[r2SCAN+rVV10] orthorhombic Sr6SbSe4 in Cmcm, Sb-121 Moessbauer spectrometry: Sb Mössbauer isomer shift with respect to InSb = 1.33 mm/s, Mössbauer quadrupole coupling of antimony = 6.21 mm/s, electric field gradient (EFG) V_zz at antimony nuclei = -14.2 ×10²¹ V/m², Sb quadrupolar asymmetry parameter η_Q = 0.81
[MACE-MPA-0+D3(BJ) (machine-learned potential)] monoclinic ordered In0.2Ga0.6Al0.2As0.4Sb0.6 in Cm: polycrystalline longitudinal sound velocity = 4.106 km/s, speed of sound (shear waves, polycrystal) = 2.162 km/s, Debye temperature derived from elastic moduli = 239.3 K
[r2SCAN+rVV10] rock-salt BaSe in Fm-3m, (100)-oriented surface: surface IP = 4.47 eV; vs observed: BaSe (cubic, Fm-3m): surface ionisation energy = 4.7 eV (298 K, photoelectric threshold)
[r2SCAN+rVV10] Pb2Fe(CN)6 in P-3: E(VB) − E(VB−1) = 0.00 eV
[r2SCAN] tetragonal TaAs in I41md, substitutional Hf on the Ta site, 1 out of 18: lattice parameter along the a axis = 3.447 Å, c-axis lattice parameter = 11.76 Å, mean dopant–neighbour distance over the 6 closest atoms = 2.652 Å, per-atom volume change ΔV/V_0 = 0.585 %
[r2SCAN] monoclinic Na2Tm2B2TeO10 in P21/c: n(Tm 5d) per atom summed over filled states = 1.2, occupied Tm 5d band center relative to the valence band maximum = -2.81 eV, n(B 2p) per atom summed over filled states = 1.0, occupied B 2p band center relative to the valence band maximum = -4.09 eV, n(Te 5s) per atom summed over filled states = 0.7, occupied Te 5s band center relative to the valence band maximum = -9.49 eV
[r2SCAN] orthorhombic La3Ag9Zn2 in Immm: interband contribution to ε_2 at 0.5 eV = 112, interband contribution to ε_2 at 0.75 eV = 58, interband contribution to ε_2 at 1 eV = 38, interband contribution to ε_2 at 1.25 eV = 30, interband contribution to ε_2 at 1.5 eV = 21, interband contribution to ε_2 at 2 eV = 14
[r2SCAN] trigonal Ba3Te2S in P-3m1: r²SCAN bandgap excluding SOC = 1.92 eV
[r2SCAN] Cu4Au2Zn in I4/mmm: ρλ figure of merit along the worst transport axis = 13.9 ×10⁻¹⁶ Ω m²
[r2SCAN with the gap of HSE06, with independent particles] orthorhombic Li2In3Si2Sb in Imm2: imaginary refractive index k of the film at 365 nm = 2.84, thin-film refractive index (n) at λ = 365 nm = 4.13
[r2SCAN] La2Au3Zn2 in Cmcm: absorption cross section per unit volume of a small sphere in water from 400 to 700 nm = 24 μm²/μm³, absorption cross section per unit volume of a small sphere in water from 700 to 1350 nm = 4.8 μm²/μm³
[HSE06+SOC] BaSiTe3 in P-1, holes: Seebeck coefficient at 600 K and a carrier concentration of 1e+18 cm⁻³ = 604 μV K⁻¹, Seebeck coefficient at 600 K and a carrier concentration of 1e+19 cm⁻³ = 408 μV K⁻¹, Seebeck coefficient at 600 K and a carrier concentration of 1e+20 cm⁻³ = 225 μV K⁻¹, Seebeck coefficient at 600 K and a carrier concentration of 1e+21 cm⁻³ = 76 μV K⁻¹
[r2SCAN] Hf5ZnSn3 in P63/mcm: interband contribution to ε_2 at 3 eV = 15, interband contribution to ε_2 at 5 eV = 11
[r2SCAN+rVV10] monoclinic NaLiGaI3 in P21/m: ΔE_hull = 105 meV per atom, cohesive energy per atom = 2.67 eV atom⁻¹, D_calc = 3.78 g/cm³, formation energy with SOC = -0.966 eV atom⁻¹
[r2SCAN] K2PbO3 in Cmc21: n_a = 1.735, refractive index n_b (E ∥ b) = 1.799, refractive index for polarisation parallel to the c-axis = 2.010
[r2SCAN+rVV10 with HSE06 band edges] monoclinic Sb2Se3 in C2/m, Se vacancy, Wyck. 4i, x/a = 0.12, y/b = 0, z/c = 0.96 (remark: further charges may be stable): zero-phonon line for electron capture in charge state +1 = 0.50 eV, relaxation energy for electron capture in charge state +1 = 0.29 eV, average phonon energy ⟨ħω⟩ for electron trapping at a defect of charge +1 = 13 meV, lower-bound estimate of the Huang–Rhys parameter S for electron trapping in charge state +1 = 22.2, classical activation energy for non-radiative electron capture by a centre of charge +1 = 0.04 eV
[r2SCAN] monoclinic BaSrMgGa2Sb4 in Cm: ΔE_f = -0.69 eV atom⁻¹
[r2SCAN] SrSiF6 in R-3m: wavenumber ν̃ of the most intense IR line = 708 cm-1, band strength A of the most intense IR absorption = 1228 km/mol, total intensity of the IR-active modes = 2546 km/mol, highest polar LO phonon frequency = 840 cm-1
[r2SCAN+D3(BJ)] orthorhombic AgS2TaO7 in Cmcm, (100) plane strained biaxially by +0.8%: volume per atom = 13.6 A^3/atom
[r2SCAN] rock-salt TiC: critical temperature for superconductivity with Coulomb parameter μ* = 0.10 = 0.00 K, critical temperature for superconductivity with Coulomb parameter μ* = 0.16 = 0.00 K
[r2SCAN] hexagonal DyMn6Ge6 in P6/mmm: ρλ figure of merit along the worst transport axis = 91.7 ×10⁻¹⁶ Ω m²
[HISS] Nb2GaC MAX phase in P63/mmc: density of states within about 0.4 eV of the Fermi energy = 0.301 states/eV per atom
[r2SCAN+SOC] trigonal Sr2CaTe3 in P-3m1: intrinsic thermopower at 900 K with a scattering rate proportional to the density of states = -187 μV K⁻¹
[r2SCAN+rVV10] triclinic GaAsSeS3 in P1: vibrational free energy at 50 K = 38 meV per atom, vibrational free energy at 100 K = 34 meV per atom, vibrational free energy at 200 K = 17 meV per atom, vibrational free energy at 298 K = -11 meV per atom, vibrational free energy at 600 K = -138 meV per atom, vibrational free energy at 1000 K = -364 meV per atom
[HSE06+SOC] tetragonal ordered MgSn0.5Si0.5As2 in I-4: a-axis electrical conductivity per relaxation time σ/τ of the undoped material at 900 K = 5.4e-05 ×10¹⁸ per Ω m s, intrinsic c-axis conductivity normalised by the relaxation time τ at 900 K = 4.7e-05 ×10¹⁸ per Ω m s
[r2SCAN+rVV10] amorphous B40H31N29 at 2.009 g/cm³ (remark: a learned potential made the glass): Cahill–Pohl κ_min at room temperature = 1.9 W/mK, high-temperature amorphous limit of thermal conductivity (Cahill–Pohl) = 3.1 W/mK, longitudinal wave velocity = 9.74 km/s, shear-wave velocity V_S = 5.50 km/s
[r2SCAN+rVV10] orthorhombic Hf3CuO in Cmcm, (130)-oriented surface: work function Φ = 3.93 eV
[r2SCAN] monoclinic ordered PbZr0.8Ti0.2O3 in Cm: electron effective mass for density of states calculations = 2.2 m_e, CB effective density of states at room temperature = 8.4e+19 per cm³, splitting between the lowest and second-lowest conduction bands = 0.24 eV, hole eff. mass = 1.0 m_e, m_dh* = 1.3 m_e, 300 K effective density of valence-band states N_V = 3.6e+19 per cm³
[r2SCAN+rVV10] ML GaS/Ir (100) (remark: the sheet didn't stay whole): ideal work of separation (unrelaxed) = 1.971 J m-2, interfacial spacing = 2.172 Å, contact work function = 5.746 eV, ΔE_vac on adding the sheet = -1.139 eV
[r2SCAN] HoPt2Si2 in P4/nmm, neutral Ho vacancy (remark: 4f moments left out): change in net magnetic moment per vacancy = 0.00 Bohr magnetons
[r2SCAN] Y2PtGa10 in I4/mmm: n(Ga 4p) per atom summed over filled states = 2.2, centre of gravity of the occupied Ga 4p states with respect to the Fermi energy = -4.16 eV
[r2SCAN+SOC] tetragonal FePd5Au2 in I4/mmm: orbital contribution to the Au magnetic moment with spins oriented along the c axis = 0.023 Bohr magnetons, μ_orb of Au (spins ∥ a) = 0.020 Bohr magnetons